Values from experiment

As measured, W0.95Re0.05 (Im-3m, A2 (bcc)) is found to have a Sommerfeld coefficient of 1.14 mJ/(mol K²).

CeRh2Si2 was studied experimentally, and its Sommerfeld coefficient equals 22.8 mJ/(mol K²).

HfC (nearly stoichiometric, composition closest to 1:1) was studied experimentally, and its Sommerfeld coefficient equals 0.75 mJ/(mol K²).

Na was studied experimentally, and its Sommerfeld coefficient equals 1.46 mJ/(mol K²).

Pb (fcc) was studied experimentally, and its Sommerfeld coefficient equals 2.9 mJ/(mol K²).

As measured, UCu5 (F-43m, AuBe5 type) is found to have a Sommerfeld coefficient of 85.8 mJ/(mol K²).

As measured, UPt5 is found to have a Sommerfeld coefficient of 85.2 mJ/(mol K²).

As measured, Pr is found to have a Sommerfeld coefficient of 26.2 mJ/(mol K²).

As measured, YbB12 (Kondo insulator, zero field, phonon and Schottky parts subtracted) is found to have a Sommerfeld coefficient of 3.8 mJ/(mol K²).

As measured, Na (cast sample, may be mixed bcc and hcp phases after cooling, 0.4 to 1 K) is found to have a Sommerfeld coefficient of 1.4 mJ/(mol K²).

Ir2Ga9 (Pc, Rh2Ga9 type) was studied experimentally, and its Sommerfeld coefficient equals 6.9 mJ/(mol K²).

As measured, Mn (α) is found to have a Sommerfeld coefficient of 13.8 mJ/(mol K²).

UPt3 was studied experimentally, and its Sommerfeld coefficient equals 416 mJ/(mol K²).

PuCoGa5 (P4/mmm, HoCoGa5 type) was studied experimentally, and its Sommerfeld coefficient equals 79.8 mJ/(mol K²).

Th0.99935U0.00065 was studied experimentally, and its Sommerfeld coefficient equals 4.45 mJ/(mol K²).

Nb0.75Zr0.25 (polycrystal, arc-melted, annealed at 1000 C) was studied experimentally, and its Sommerfeld coefficient equals 10.2 mJ/(mol K²).

W was studied experimentally, and its Sommerfeld coefficient equals 0.9 mJ/(mol K²).

Hf2InC (MAX phase) was studied experimentally, and its Sommerfeld coefficient equals 3.4 mJ/(mol K²).

VC0.88 was studied experimentally, and its Sommerfeld coefficient equals 3.16 mJ/(mol K²).

As measured, In (tetragonal) is found to have a Sommerfeld coefficient of 1.81 mJ/(mol K²).

As measured, La (α) is found to have a Sommerfeld coefficient of 9.8 mJ/(mol K²).

Nb3Al (solid-state reacted high-purity powder, not annealed) was studied experimentally, and its Sommerfeld coefficient equals 31.808 mJ/(mol K²).

NbC0.828 (powder, pressed powder heated in He at 1700 C) was studied experimentally, and its Sommerfeld coefficient equals 2.16 mJ/(mol K²).

Al10V (linear term fitted below 5 K alongside an Einstein term) was studied experimentally, and its Sommerfeld coefficient equals 19 mJ/(mol K²).

Pd0.9725Ni0.0275 was studied experimentally, and its Sommerfeld coefficient equals 13.98 mJ/(mol K²).

As measured, UCd11 is found to have a Sommerfeld coefficient of 840 mJ/(mol K²).

As measured, CeCu2Si2 (magnetically ordered state) is found to have a Sommerfeld coefficient of 1000 mJ/(mol K²).

As measured, Ru is found to have a Sommerfeld coefficient of 2.4 mJ/(mol K²).

Eu0.96Fe4Sb12 (Im-3, filled skutterudite) was studied experimentally, and its Sommerfeld coefficient equals 85 mJ/(mol K²).

CeNiGe3 was studied experimentally, and its Sommerfeld coefficient equals 34 mJ/(mol K²).

Mg2Si0.2Sn0.8 (polycrystal, 1.8e+20 carriers per cm³, n-type, Sb-doped, Mg excess) was studied experimentally, and its Sommerfeld coefficient equals 0.531 mJ/(mol K²).

YAl2 was studied experimentally, and its Sommerfeld coefficient equals 5.46 mJ/(mol K²).